First-principles data

Compound  Symmetry  Case  Theory  Calculated band gap [eV]  expt.
Co8Cu  I4/mmm  (001) surface, 3.5 Å film  r²SCAN  0.00  -
PdHBr4  C2/c, monoclinic  -  HSE  0.25  -
Ca3Ni4In4  I-43m  -  r²SCAN  0.00  -
geikielite (MgTiO3)  R-3  +3% biaxial strain in the (11-20) plane  HISS  5.86  unstrained MgTiO3 (geikielite, R-3): band gap = 3.7 eV
danburite (CaSi2B2O8)  -  -  HSE  7.65  -
Hf4RuCu  P4/mmm, tetragonal  -  r²SCAN  0.00  -
Sr4Th3UN8  R-3m  -  HSE  0.00  -
ScMoO2  C2/c, monoclinic  -  r2SCAN+U  0.40  -